Computed values

compound, symmetry, method, remark, result
rhombohedral RbSTl, R3m, DFT (PBEsol), -, unit-cell volume (hexagonal axes) 296.3 Å³; number of atoms in the cell 9
orthorhombic C6MoSi4Ti, Pmm2, r2SCAN meta-GGA, -, unit-cell volume (Z = 1) 134.5 Å³
FeSi2, Cmce, r2SCAN meta-GGA, -, unit-cell volume (48 atoms) 586.4 Å³
tetragonal Ca5InMg4, P4/m, r2SCAN meta-GGA, -, unit-cell volume (10 atoms) 305.6 Å³
rhombohedral Cd3Pb2Se4Te, R3m, HSE06 hybrid DFT, -, "unit-cell volume (hexagonal axes, Z = 3) 1027 Å³"
trigonal AlMgPS, P3m1, HSE06 hybrid DFT, -, unit-cell volume (4 atoms) 86.32 Å³
orthorhombic AsBiS3, Pnma, r²SCAN+rVV10, -, unit-cell volume 472.0 Å³; number of formula units Z 4
tetragonal BaO12Sn4Sr3, P-42m, rigid-ion Morse (force field), -, unit-cell volume (20 atoms) 272.0 Å³; volume per atom 13.60 Å³
Ag4Cl2IBr, I-4, optPBE-vdW, -, unit-cell volume 493.6 Å³; number of atoms in the cell 16
orthorhombic O3SrZn2, Pmn21, r²SCANh, -, unit-cell volume 164.5 Å³; number of formula units Z 2; volume per atom 13.71 Å³
tetragonal ordered Cd0.25Hg0.75Se, I-42m, PET-OMat-S (machine-learned potential), -, unit-cell volume (16 atoms) 489.6 Å³; volume per atom 30.60 Å³
tetragonal N, P42/mnm, rVV10, doubtful: two programs disagree under rVV10, unit-cell volume 78.96 Å³; number of atoms in the cell 4